DFT results

* C18H24N2O4 (P-1): r2SCAN+SOC energy separation of the spin-split valence bands 0.00 meV, valence-band spin-splitting strength αv 0.00 eV Å, spin-splitting energy ΔE (CB) 0.00 meV, coefficient α of the linear-in-k spin splitting in the conduction band 0.00 eV Å
* YOCl (R-3m): r2SCAN+SOC energy separation of the spin-split valence bands 0.00 meV, valence-band spin-splitting strength αv 0.00 eV Å, spin-splitting energy ΔE (CB) 0.00 meV, coefficient α of the linear-in-k spin splitting in the conduction band 0.00 eV Å